Within DFT-PBEsol, Zr$_2$Ta$_2$NbAl$_{15}$ in P4/mmm is found to have a volume of the conventional unit cell of 324.8 Å³ and a number of atoms in the cell of 20.
Li$_2$ZrWO$_6$ in R3 was studied in DFT-PBEsol, where its volume of the conventional unit cell (hexagonal axes, 30 atoms) equals 319.1 Å³.
Within r2SCAN+rVV10, cubic gallium antimonide is found to have a volume of the conventional unit cell (8 atoms) of 227.8 Å³.
Within PET-MAD-S 1.6 (machine-learned potential), Pd$_2$Al in I4/mmm is found to have a volume of the conventional unit cell (6 atoms) of 86.32 Å³.
Within DFT-r2SCAN, GaAlAsBi in R3m is found to have a volume of the conventional unit cell (hexagonal axes) of 654.8 Å³ and a number of formula units Z of 6.
MnMo$_2$O$_7$ in P312 was studied in r2SCAN+U, where its volume of the conventional unit cell (10 atoms) equals 189.1 Å³.
CSi$_5$ in R32 was studied in DFT-r2SCAN, where its volume of the conventional unit cell (hexagonal axes, Z = 6) equals 585.9 Å³ and its volume per atom equals 16.28 Å³.
Co1 Nb1 O6 Ta1 in Cm, #8 was studied in MACE-MPA-0 (machine-learned potential), where its volume of the conventional unit cell (18 atoms) equals 230.0 Å³.
Sr$_2$CaPbSe$_4$ in P2/m was studied in DFT-PBEsol, where its volume of the conventional unit cell (Z = 1) equals 228.1 Å³ and its volume per atom equals 28.52 Å³.
ordered Sn$_{1.5}$Ge$_{1.5}$N$_4$ in R3 was studied in DFT-PBE, where its volume of the conventional unit cell (hexagonal axes, 42 atoms) equals 567.5 Å³.
Within PET-OMAD-S (machine-learned potential), YScZn2Ga2 in P-3m1 is found to have a volume of the conventional unit cell (6 atoms) of 108.8 Å³.
Within optB88-vdW, HfVN$_2$ in P$\bar{6}$m2 is found to have a volume of the conventional unit cell (4 atoms) of 40.74 Å³.
Within DFT (LDA), Mg$_2$HfIn in P4/mmm is found to have a volume of the conventional unit cell (4 atoms) of 79.49 Å³.
Within r2SCAN+rVV10, Ti$_2$RuZn in P4/mmm is found to have a volume of the conventional unit cell of 58.74 Å³ and a number of atoms in the cell of 4.
B4 Co4 Nd1 in P4₂/n, #86 was studied in DFT-PBE, where its volume of the conventional unit cell (Z = 2) equals 189.0 Å³.
Within PET-OMAD-S (machine-learned potential), ordered Ge$_{0.125}$Si$_{0.875}$ in Amm2 is found to have a volume of the conventional unit cell of 325.1 Å³ and a number of atoms in the cell of 16.